{"formula": "SrPb2F6", "sg": "Immm", "xc": "SevenNet-0 (machine-learned potential)", "formation energy [eV/atom]": -2.89}
{"formula": "Cr2SnTe5", "sg": "P63/mmc", "xc": "r²SCAN+rVV10", "formation energy [eV/atom]": -0.21}
{"formula": "hexagonal Am(OH)₃", "sg": "P6₃/m, No. 176", "xc": "r²SCAN", "formation energy [eV/atom]": -1.85, "experimental value": "formation enthalpy = -1366.8 kJ/mol (hexagonal, powder, 298.15 K, recalculated with revised Am metal dissolution enthalpy, solution calorimetry)"}
{"formula": "cubic TaNiCuAl", "sg": "F-43m, No. 216", "xc": "LDA", "formation energy [eV/atom]": -0.30}
{"formula": "TiTa6Mo5", "sg": "Cmmm", "xc": "r²SCAN", "formation energy [eV/atom]": -0.15}
{"formula": "monoclinic C₁₀H₁₂CoN₂O₆S", "sg": "C2/c, No. 15", "xc": "r²SCAN+rVV10", "formation energy [eV/atom]": -0.48}
{"formula": "Ta2Se5", "sg": "P21/m", "xc": "r²SCAN+rVV10", "formation energy [eV/atom]": -0.81}
{"formula": "monoclinic Zn₂FeSbO₆", "sg": "P2₁/m, No. 11", "xc": "r²SCAN+U", "formation energy [eV/atom]": -1.64}
{"formula": "cubic Sc₂Pd", "sg": "Fd-3m, No. 227", "xc": "r²SCAN+rVV10", "formation energy [eV/atom]": -0.66}
{"formula": "orthorhombic Sc₂ZrAgCu₂Al₃", "sg": "Amm2, No. 38", "xc": "PET-OMat-S (machine-learned potential)", "formation energy [eV/atom]": -0.39}
{"formula": "trigonal KGaCr₂O₈", "sg": "P-3, No. 147", "xc": "r²SCAN", "formation energy [eV/atom]": -1.96}
{"formula": "tetragonal Sc₃PTe₂", "sg": "I4/mmm, No. 139", "xc": "r²SCAN", "formation energy [eV/atom]": -1.46}
{"formula": "cubic La₂AgHg", "sg": "Fm-3m, No. 225", "xc": "r²SCAN+rVV10", "formation energy [eV/atom]": -0.43}
{"formula": "Ba2Sr2AsPH2", "sg": "P21", "xc": "r²SCAN+rVV10", "formation energy [eV/atom]": -1.07}
{"formula": "trigonal ordered Hg₀.₅Zn₀.₅Se₀.₈₇₅Te₀.₁₂₅", "sg": "P3m1, No. 156", "xc": "PET-OMat-S (machine-learned potential)", "formation energy [eV/atom]": -0.40}
{"formula": "orthorhombic Ac₄Mn₃AlSi₄B₁₂", "sg": "C222, No. 21", "xc": "r²SCAN", "formation energy [eV/atom]": -0.54}